DFT results

Q: What does the study of doping limits (r2SCAN, against HSE06's band edges) give for pyrochlore holmium titanate?
A: The n-type doping limit below the conduction band minimum is 0.66 eV and the lowest Fermi level attainable by p-type doping, referenced to the VBM is 1.57 eV.

Q: What does the study of doping limits (r2SCAN, against HSE06's band edges) give for orthorhombic TlSrPS4 (Pnma)?
A: The n-type doping limit below the conduction band minimum is 0.92 eV.

Task: estimate the the study of doping limits (r2SCAN, against HSE06's band edges) result for β-strontium orthosilicate.
Answer: n-type doping limit below the conduction band minimum 0.86 eV

Task: estimate the the study of doping limits (r2SCAN, against HSE06's band edges) result for rhombohedral Y6WO12 (R-3).
Answer: n-type doping limit below the conduction band minimum 0.59 eV and lowest Fermi level attainable by p-type doping, referenced to the VBM 1.24 eV